Q: What does r²SCAN give for N2ScY [Fd-3m, no. 227]?
A: The unit cell volume is 832.6 Å³, the number of atoms in the cell is 64 and the volume per atom is 13.01 Å³.

Task: estimate the r²SCAN result for Ti2Sn [P-62m].
Answer: cell volume V (Z = 2) 111.7 Å³ and volume per atom 18.62 Å³

Task: estimate the r²SCAN+rVV10 result for Cu3K3P2 [R-3m, no. 166].
Answer: unit cell volume (hexagonal axes) 541.9 Å³ and number of formula units Z 3

Task: estimate the GGA-PBE result for titanium aluminum carbide 312 MAX phase.
Answer: unit cell volume 153.2 Å³ and number of formula units Z 2

Task: estimate the r²SCAN result for BN5Si3 [R-3, no. 148].
Answer: cell volume (hexagonal axes, 162 atoms) 1620 Å³ and volume per atom 10.00 Å³

Task: estimate the PET-MAD-S 1.6 (machine-learned potential) result for Al2N4ScY [Cmmm, no. 65].
Answer: volume of the unit cell 175.6 Å³ and number of atoms in the cell 16

Q: What does MACE-MPA-0 (machine-learned potential) give for Cu9InSbSn [P4mm, no. 99]?
A: The unit cell volume (12 atoms) is 174.5 Å³ and the volume per atom is 14.54 Å³.

Q: What does GGA-PBEsol give for C3Nb2Ta2 [R3m, no. 160]?
A: The unit cell volume (hexagonal axes, 21 atoms) is 255.6 Å³.

Task: estimate the PBE+D3(BJ) result for AlP3N4 [Imm2].
Answer: cell volume (16 atoms) 160.7 Å³ and volume per atom 10.04 Å³

Q: What does GGA-PBEsol give for CdAlAsSe [R3m]?
A: The cell volume (hexagonal axes) is 301.3 Å³, the number of formula units Z is 3 and the volume per atom is 25.11 Å³.

Q: What does r²SCAN+rVV10 give for PtRhTaZn [I-4m2, no. 119]?
A: The unit cell volume (Z = 2) is 117.5 Å³.

Q: What does HSE give for VW [Pm-3m, no. 221]?
A: The volume of the conventional unit cell is 28.56 Å³, the number of formula units Z is 1 and the volume per atom is 14.28 Å³.

Q: What does r²SCAN give for Ba2Pd7 [R-3m, no. 166]?
A: The unit cell volume (hexagonal axes, 54 atoms) is 1083 Å³ and the volume per atom is 20.05 Å³.

Q: What does r²SCAN+rVV10 give for HfPZn [P3m1, no. 156]?
A: The unit-cell volume is 1356 Å³, the number of formula units Z is 26 and the volume per atom is 17.38 Å³.

Q: What does PBE+D3(BJ) give for HfSeTe [P3m1, no. 156]?
A: The volume of the unit cell is 79.68 Å³ and the number of atoms in the cell is 3.

Task: estimate the r²SCAN result for ThMn2P2 [P21/m].
Answer: unit cell volume (10 atoms) 162.0 Å³

Task: estimate the r²SCAN+rVV10 result for cubic CsSnCl3 [Pm-3m].
Answer: conventional cell volume 168.2 Å³ and number of formula units Z 1

Q: What does AM05 give for Al2La2SSe3 [Pm, no. 6]?
A: The cell volume is 181.6 Å³, the number of formula units Z is 1 and the volume per atom is 22.70 Å³.

Task: estimate the HISS result for HgPbS2 [P3m1, no. 156].
Answer: unit-cell volume 359.8 Å³ and number of formula units Z 3

Task: estimate the GGA-PBEsol result for AsGaPSb [R3m, no. 160].
Answer: unit-cell volume (hexagonal axes) 319.2 Å³ and number of formula units Z 3

Task: estimate the GGA-PBEsol result for NbC [P63mc].
Answer: unit cell volume 220.7 Å³ and number of atoms in the cell 16

Q: What does PET-OMAD-S+D3(BJ) (machine-learned potential) give for ordered In1.5Ga0.5S3 [R3, no. 146]?
A: The unit cell volume (hexagonal axes, 30 atoms) is 610.5 Å³.

Q: What does PET-OMat-S+D3(BJ) (machine-learned potential) give for Al4Se3S [P3m1]?
A: The volume of the unit cell is 189.5 Å³ and the number of formula units Z is 1.

Q: What does HISS give for PbSTe3Zn3 [R3m, no. 160]?
A: The volume of the unit cell (hexagonal axes) is 708.9 Å³ and the number of formula units Z is 3.